With GGA-PBEsol, we obtain for Ta3NbPd8 (C2/m, No. 12) a lowest optical phonon frequency at Γ (imaginary shown as negative) of 97.44 cm^-1.
With MACE-MPA-0 (machine-learned potential), we obtain for NaVI3 (P63/mmc) (remark: not the ground state) a lowest optical phonon frequency at Γ (imaginary shown as negative) of -68.84 cm^-1.
Calculations on CoSi2 (I4/mcm) with HSE yield a lowest optical phonon frequency at Γ (imaginary shown as negative) of 199.7 cm^-1.
Calculations on NbAuAl2 (P4/mmm, No. 123) (+1% isotropic strain within the (100) plane) with PET-OMat-S (machine-learned potential) yield a lowest optical phonon frequency at Γ (imaginary shown as negative) of 92.11 cm^-1.